LaRhPt4 in No. 65 was studied in DFT (r2SCAN), where its formation energy relative to the convex hull equals 0.0 meV per atom, its cohesion energy equals 6.11 eV per atom, its density of states at the Fermi level equals 0.53 per eV per atom, its unrenormalized Sommerfeld coefficient γ0 equals 7.56 mJ/(mol K²), its crystal density equals 15.39 g/cm3 and its formation energy per atom including spin-orbit coupling equals -0.743 eV per atom. Within DFT (r2SCAN), antiperovskite Gd3AlC is found to have a constant-volume heat capacity at 50 K of 47.5 J/(mol K), a constant-volume heat capacity at 100 K of 82.0 J/(mol K), a constant-volume heat capacity at 200 K of 107.0 J/(mol K), a constant-volume heat capacity at 298 K of 115.5 J/(mol K), a constant-volume heat capacity at 600 K of 122.0 J/(mol K) and a constant-volume heat capacity at 1000 K of 124.0 J/(mol K). Within DFT (r2SCAN), MgPa4O10 in No. 87 is found to have an entropy of lattice vibrations at 50 K of 26 J/(mol K), an entropy of lattice vibrations at 100 K of 92 J/(mol K), an entropy of lattice vibrations at 200 K of 230 J/(mol K), an entropy of lattice vibrations at 298 K of 345 J/(mol K), an entropy of lattice vibrations at 600 K of 580 J/(mol K) and an entropy of lattice vibrations at 1000 K of 766 J/(mol K). Within DFT (r2SCAN), HfTiC in No. 59 is found to have a formation energy relative to the convex hull of 63 meV per atom, a cohesion energy of 6.92 eV per atom, a density of states at the Fermi level of 0.55 per eV per atom, an unrenormalized Sommerfeld coefficient γ0 of 3.93 mJ/(mol K²), a crystal density of 8.90 g/cm3 and a formation energy per atom including spin-orbit coupling of -0.706 eV per atom. Within r2SCAN+rVV10, KPbBi in No. 44 is found to have a formation energy relative to the convex hull of 8 meV per atom, a cohesion energy of 2.55 eV per atom, a density of states at the Fermi level of 0.19 per eV per atom, an unrenormalized Sommerfeld coefficient γ0 of 1.32 mJ/(mol K²), a crystal density of 7.08 g/cm3 and a formation energy per atom including spin-orbit coupling of -0.366 eV per atom. Ba2MgAu in Amm2 was studied in DFT (r2SCAN), where its formation energy relative to the convex hull equals 68 meV per atom, its cohesion energy equals 2.69 eV per atom, its density of states at the Fermi level equals 0.75 per eV per atom, its unrenormalized Sommerfeld coefficient γ0 equals 7.08 mJ/(mol K²), its crystal density equals 5.34 g/cm3 and its formation energy per atom including spin-orbit coupling equals -0.395 eV per atom. rock salt scandium nitride (ScN) in No. 225 was studied in r2SCAN, harmonic, where its high-to-low edge ratio of the lowest-lying vibrational band gap at the r2SCAN level (1 if no gap opens) equals 1, its ZPVE (r²SCAN) equals 70.9 meV per atom and its S_vib(298 K, r2SCAN) equals 30.2 J/(mol K). When it is measured, the standard entropy is 29.7 J/(mol K) (298.15 K). Within DFT (r2SCAN), Y4Ga2N in No. 139 is found to have a formation energy relative to the convex hull of 83 meV per atom, a cohesion energy of 4.79 eV per atom, a density of states at the Fermi level of 0.44 per eV per atom, an unrenormalized Sommerfeld coefficient γ0 of 7.21 mJ/(mol K²) and a crystal density of 5.18 g/cm3. NiRuZnAl in No. 47 was studied in DFT (r2SCAN), where its formation energy relative to the convex hull equals 48 meV per atom, its cohesion energy equals 4.45 eV per atom, its density of states at the Fermi level equals 0.42 per eV per atom, its unrenormalized Sommerfeld coefficient γ0 equals 4.00 mJ/(mol K²) and its crystal density equals 8.35 g/cm3. Ti8PdSi2Bi4 in No. 121 was studied in DFT (r2SCAN), where its formation energy relative to the convex hull equals 38 meV per atom, its cohesion energy equals 4.49 eV per atom, its density of states at the Fermi level equals 0.74 per eV per atom, its unrenormalized Sommerfeld coefficient γ0 equals 26.2 mJ/(mol K²), its crystal density equals 8.16 g/cm3 and its formation energy per atom including spin-orbit coupling equals -0.456 eV per atom. Within r2SCAN+rVV10, harmonic, at constant volume, In2BiAs in No. 122 is found to have a lattice specific heat at 298 K in the harmonic approximation (r2SCAN) of 96.4 J/(mol K). Within DFT (r2SCAN), Co3Si in No. 140 is found to have a formation energy relative to the convex hull of 107 meV per atom, a cohesion energy of 4.85 eV per atom, a density of states at the Fermi level of 0.75 per eV per atom, an unrenormalized Sommerfeld coefficient γ0 of 7.04 mJ/(mol K²) and a crystal density of 8.03 g/cm3.